Simulation summary

crystal, space group, functional, result
Sc6BTe5, C2/m, DFT (r2SCAN), elastic constant C46 1.5 GPa
B1 Pt6, No. 15, DFT (r2SCAN), elastic constant C11 273 GPa; elastic constant C12 240 GPa; elastic constant C13 238 GPa; elastic constant C22 284 GPa; elastic constant C23 227 GPa; elastic constant C33 269 GPa
C8H6ClF3N2O4, No. 2, r2SCAN+rVV10, elastic constant C45 0.2 GPa; elastic constant C46 0.0 GPa; elastic constant C56 1.0 GPa
C11H11N5O4, No. 2, r2SCAN+rVV10, elastic constant C45 3.6 GPa; elastic constant C46 3.1 GPa; elastic constant C56 1.9 GPa
NaNd2IrO6, P21/c, DFT (r2SCAN), elastic constant C11 179 GPa; elastic constant C12 102 GPa; elastic constant C13 83.1 GPa; elastic constant C22 197 GPa; elastic constant C23 89.8 GPa; elastic constant C33 209 GPa
N3 Ru1 Sr3, No. 176, DFT (r2SCAN), elastic constant C11 109 GPa; elastic constant C12 34.3 GPa; elastic constant C13 42.0 GPa; elastic constant C33 136 GPa; elastic constant C44 36.1 GPa
Cu1 Ga3 Sc2, No. 25, DFT (r2SCAN), elastic constant C11 121 GPa; elastic constant C12 59.7 GPa; elastic constant C13 57.4 GPa; elastic constant C22 204 GPa; elastic constant C23 62.4 GPa; elastic constant C33 209 GPa
P6 Sb4 Se18, No. 14, r2SCAN+rVV10, elastic constant C44 10.0 GPa; elastic constant C55 14.6 GPa; elastic constant C66 18.8 GPa; elastic constant C15 3.1 GPa; elastic constant C25 1.7 GPa; elastic constant C35 2.6 GPa